{"compound": "cubic boron arsenide", "space_group": "F-43m, cubic", "system": "biaxial ε∥ = +1.5%, (001) plane", "method": "DFT-HSE06", "calculated band gap [eV]": 1.6, "experimental value": "unstrained BAs (cubic, F-43m): band gap = 1.81 eV"}
{"compound": "alpha-BaZr(PO₄)₂", "space_group": "C2/m, monoclinic", "method": "DFT-r2SCAN", "calculated band gap [eV]": 5.0}
{"compound": "sulfur", "space_group": "P3₁21, trigonal", "method": "r2SCAN+rVV10", "calculated band gap [eV]": 2.1, "experimental value": "S (Fddd): band gap = 2.5 eV"}
{"compound": "rubidium triborate", "space_group": "P2₁2₁2₁, orthorhombic", "method": "r2SCAN+rVV10", "calculated band gap [eV]": 6.4}
{"compound": "TaW₃SiP", "space_group": "C2, monoclinic", "method": "DFT-HSE06", "calculated band gap [eV]": 0.0}
{"compound": "Ta3VO6", "space_group": "P1", "method": "DFT-PBE", "calculated band gap [eV]": 0.1}
{"compound": "ordered MgS₀.₅Se₀.₅", "space_group": "P3m1, trigonal", "method": "DFT-HSE06", "calculated band gap [eV]": 3.9}
{"compound": "NaSiBO4", "space_group": "R3c", "method": "r2SCAN+rVV10", "calculated band gap [eV]": 4.2}
{"compound": "Cs₂ZrAs₂", "space_group": "Ibam, orthorhombic", "method": "DFT-HSE06", "calculated band gap [eV]": 1.2}
{"compound": "Mn₃As₂", "space_group": "P-3m1, trigonal", "method": "DFT-HSE06", "calculated band gap [eV]": 0.6}
{"compound": "lithium borocarbide", "space_group": "P6₃/mmc, hexagonal", "method": "HSE06@PBE", "calculated band gap [eV]": 1.6}
{"compound": "LuSeF", "space_group": "Pmmn, orthorhombic", "method": "DFT-HSE06", "calculated band gap [eV]": 2.8}